Computed values

r2SCAN predicts that alpha-cristobalite germanium dioxide [P41212] has an ordinary index of refraction n_o (E ⊥ c) of 1.669 and a refractive index n_c (E ∥ c) of 1.664. As measured, GeO2 (α-quartz type, P3121) has a refractive index of 1.695 (in the basal plane) and a refractive index of 1.735 (along c).
r2SCAN gives Zn2GeS4 [I-42m] an ordinary index of refraction n_o (E ⊥ c) of 2.319 and a refractive index n_c (E ∥ c) of 2.364.
r2SCAN gives MgAl2Se4 [I-4] an ordinary index of refraction n_o (E ⊥ c) of 2.222 and a refractive index n_c (E ∥ c) of 2.255.
r2SCAN and r2SCAN+rVV10 gives Zr2Se3S [Pmn21] a n_a of 3.439, a n_b of 3.413 and a refractive index n_c (E ∥ c) of 2.341.
r2SCAN predicts that SnH5C2PO3 [Cc] has a n_b of 1.690, a refractive index n for polarisation along θ = 54° from z, φ = 180° from x of 1.727 and a refractive index n for polarisation along θ = 36° from z, φ = 0° from x of 1.746.
r2SCAN predicts that La2O2(SeO3) [Pc] has a refractive index n for polarisation along θ = 72° from z, φ = 0° from x of 1.895, a n_b of 1.910 and a refractive index n_c (E ∥ c) of 1.942.
r2SCAN predicts that AgGaAl4S8 [P-42m] has an ordinary index of refraction n_o (E ⊥ c) of 2.194 and a refractive index n_c (E ∥ c) of 2.230.
r2SCAN gives ZnBeGe2N4 [I-4] an ordinary index of refraction n_o (E ⊥ c) of 2.290 and a refractive index n_c (E ∥ c) of 2.319.